DFT results

Calculations on Al4 P4 S1 Zn1 (P3m1, trigonal) (temperature: 300, grain: 20) with r2SCAN meta-GGA yield a c-axis phonon thermal conductivity κph at T = 300 K (Boltzmann transport equation, r²SCAN meta-GGA) of 15.39 W/m·K. Calculations on Cd2 Cs2 Mg1 Te4 (Pnma, orthorhombic) (temperature: 300) with r2SCAN+rVV10 yield a c-axis phonon thermal conductivity κph at T = 300 K (Boltzmann transport equation, r²SCAN meta-GGA) of 0.35 W/m·K. Calculations on Hf1 O4 Sn1 (Cmmm, orthorhombic) (temperature: 300) with r2SCAN meta-GGA yield a c-axis phonon thermal conductivity κph at T = 300 K (Boltzmann transport equation, r²SCAN meta-GGA) of 46.78 W/m·K. Calculations on YRhTe (F-43m) (temperature: 300) with r2SCAN meta-GGA yield a c-axis phonon thermal conductivity κph at T = 300 K (Boltzmann transport equation, r²SCAN meta-GGA) of 7.24 W/m·K.